{"compound": "TaNb2Fe", "space_group": "I4/mmm", "method": "r²SCAN", "largest spin magnetic moment in an atom-centered sphere [Bohr magnetons]": 1.97}
{"compound": "Na3Y2PuTe6", "space_group": "C2/m", "method": "r2SCAN+rVV10", "largest spin magnetic moment in an atom-centered sphere [Bohr magnetons]": 4.96}
{"compound": "SrRuSbO6", "space_group": "P312", "method": "r²SCAN", "largest spin magnetic moment in an atom-centered sphere [Bohr magnetons]": 1.57}
{"compound": "LaMnIrSi2", "space_group": "I-4m2", "method": "r²SCAN", "largest spin magnetic moment in an atom-centered sphere [Bohr magnetons]": 3.31}